First-principles data

Within DFT (LDA), FePd2Pt (Pmmm, #47) (remark: another spin order may be lower) is found to have a net magnetisation of 3.84 μB per formula unit.
Within DFT-r2SCAN, Fe2CoPd (Fm-3m, #225) is found to have a magnetic moment of 8.59 μB/formula unit.
GeAs2S (Pmn2_1, #31) was studied in r²SCAN+rVV10, where its magnetic moment equals 0.00 μB per formula unit.
Zr2CoCuSn2 (P-4m2) was studied in DFT-r2SCAN, where its net magnetisation equals 0.00 μB per formula unit.
LiYCu2O4 (I4/mmm, #139) was studied in r²SCAN+U, where its total magnetic moment per formula unit equals 0.00 Bohr magnetons.
Within DFT-r2SCAN, Rb5Lu(O2)4 (I-4) is found to have a magnetic moment of 0.00 μB/formula unit.
Within r²SCAN+rVV10, ThRh3C (Pm-3m, #221) is found to have a total magnetic moment of 0.00 μB per formula unit.
NdZrH4 (I4_1/amd, #141) was studied in DFT-r2SCAN (remark: 4f moments left out), where its total magnetic moment per formula unit equals 0.00 Bohr magnetons.
La2ScAs2 (P4/mbm, #127) was studied in r²SCAN+rVV10, where its magnetic moment equals 0.61 μB/formula unit.
Within r²SCAN+rVV10, Nb3AtBr7 (P3m1, #156) is found to have a net moment per formula unit of 0.00 μB.
Ca2Zr3S8 (R-3m, #166) was studied in DFT-PBEsol, where its net magnetic moment equals 0.00 μB/formula unit.
Within DFT-r2SCAN, cubic perovskite SrNbO3 is found to have a total magnetic moment per formula unit of 0.00 Bohr magnetons.